Formula, Space group, Functional, Result
Co₄Mg₃Ge₃, "P2₁/m, #11", r²SCAN, cell volume V (60 atoms) 861.6 Å³
Fe₄Sm₂Ba₂O₁₁, "Cmmm, #65", PBE+U, cell volume V (Z = 2) 493.2 Å³
Mg₃O₂Se, "P3̄m1, #164", LAK, cell volume V (6 atoms) 76.63 Å³
Sr7CuW16O48, P1, r²SCAN+U, cell volume V 1032 Å³; number of formula units Z 1; volume per atom 14.33 Å³
Co4AuGa5, P4/mmm, SevenNet-l3i5 (machine-learned potential), cell volume V (10 atoms) 130.8 Å³
NbBiBa₂O₆, "Cmc2₁, #36", r²SCAN, cell volume V 787.2 Å³; number of formula units Z 4
HfSrN₂, "P4/nmm, #129", GGA-PBEsol, cell volume V 130.8 Å³; number of atoms in the cell 8
NaLiTa2S6, Cmmm, GGA-PBEsol, cell volume V 393.1 Å³; number of atoms in the cell 20
Pd₃Sc₂Si₂, "Pbam, #55", r²SCAN, cell volume V 225.5 Å³; number of atoms in the cell 14
InGa₃NAs₃, "Pmm2, #25", r²SCAN+SOC, cell volume V (8 atoms) 164.8 Å³
Ga₂Pt₂Hf, "Pmmn, #59", r²SCAN, cell volume V 178.6 Å³; number of formula units Z 2
InSc₃Li₄Te₈, "C2/m, #12", HSE, cell volume V (32 atoms) 825.0 Å³
B₂PAs, "I4̄2d, #122", r²SCAN, cell volume V (16 atoms) 201.9 Å³; volume per atom 12.62 Å³
ordered Si₁.₅Ge₀.₅C, "P3m1, #156", GGA-PBEsol, cell volume V 77.40 Å³; number of atoms in the cell 6; volume per atom 12.90 Å³
AgTaSc, "P4/nmm, #129", TM, cell volume V (Z = 2) 114.0 Å³
Hf₃Mg₂N, "R3m, #160", r²SCAN, cell volume V (hexagonal axes) 343.4 Å³; number of formula units Z 3; volume per atom 19.08 Å³